Simulation summary

crystal & space group & case & functional & mean relative phonon linewidth at 300 K (BTE, r2SCAN+U) [%] & relative contribution of phonon coherences to the lattice thermal conductivity at 300 K (BTE, r2SCAN+U) [%] \\
\hline
BeCoCr4O8 & F-43m & temperature: 300 & Boltzmann equation in r2SCAN+U & 0.70 & 2.00 \\
KBaFeWO5F & C2 & temperature: 300 & Boltzmann equation in r2SCAN+U & 2.40 & 8.69 \\